When a Ni (001)/YTaO4 (−111) (M′-fergusonite type) stack is calculated with r2SCAN+rVV10 with HSE06 band edges, the Schottky barrier height for electrons is 1.90 eV. When cubic TiW (100) [bcc (100)] on B1 MgO (100) is calculated with r2SCAN+rVV10 with HSE06 band edges (remark: this method failed a lab check: a barrier's change between two metals on one substrate), the Schottky barrier height for electrons is 1.94 eV and the Schottky barrier height for holes is 4.75 eV. When monolayer MoSi2N4 on TaS2 is calculated with r2SCAN+rVV10 with HSE06 band edges (remark: this method failed a lab check: a barrier's change between two contacts, against spectra), the Schottky barrier height for electrons is 1.969 eV and the Schottky barrier height for holes is 0.408 eV.